Computed values

r2SCAN meta-GGA predicts that Gd2Pd2In (P4/mbm) has a shortest Pd–Pd distance of 2.79 Å, a minimum gadolinium–palladium bond distance d<sub>min</sub> of 2.86 Å and a minimum palladium–indium bond distance d<sub>min</sub> of 3.04 Å.
r2SCAN meta-GGA gives the Cu-Au compound CuAu<sub>5</sub> (C2/m, #12) an average Cu Bader charge of 0.40 e and an average Au Bader charge of -0.08 e.
r2SCAN meta-GGA predicts that the Ru-Cu-Zn compound RuCuZn<sub>2</sub> (R-3m, #166) has a DOS near E<sub>F</sub> (about ±0.2 eV) of 0.522 states/eV per atom, a mean Fermi speed of 4.843 10⁵ m/s and a relative energy E<sub>rel</sub> (reference: P4/mmm structure) of 136.2 meV/atom.
r2SCAN meta-GGA gives Au4BiSb3 (Pm-3m) an imaginary part of the interband dielectric function at 0.5 eV of 59, an imaginary part of the interband dielectric function at 0.75 eV of 25, an imaginary part of the interband dielectric function at 1 eV of 22, an imaginary part of the interband dielectric function at 1.25 eV of 24, an imaginary part of the interband dielectric function at 1.5 eV of 22 and an imaginary part of the interband dielectric function at 2 eV of 21.
r2SCAN with HSE06's shift gives a-B<sub>0.39</sub>N<sub>0.27</sub>H<sub>0.23</sub>Si<sub>0.11</sub> (density 2.801 g/cm³) (remark: a learned potential made the glass; this method failed a lab check: refractive index) an index of refraction at 633 nm of 2.749.
AM05 predicts that a neutral Ir vacancy (next to 3 Ca and 6 Sn) in CaIrSn (P31m) (27-atom cell) has a DOS near E<sub>F</sub> (about ±0.4 eV) of 0.575 states/eV per atom.
HSE06 hybrid DFT predicts that CuAlGe<sub>2</sub>S<sub>6</sub> (C2/c, #15) has a calculated band-gap energy of 2.43 eV.
r2SCAN meta-GGA predicts that Zr<sub>10</sub>In<sub>3</sub>Sb<sub>3</sub> (zirconium indium antimonide) (P-62m, #189) (remark: metallic, and in good metals electrons carry most of the heat) has a Pugh's ductility index (B/G) of 1.99, a longitudinal sound velocity v<sub>L</sub> of 4.96 km/s, a transverse sound velocity of 2.72 km/s, a mean sound speed of 3.03 km/s, a θ<sub>Debye</sub> of 319 K and a minimum lattice thermal conductivity κ<sub>min</sub> of 0.72 W/(m K).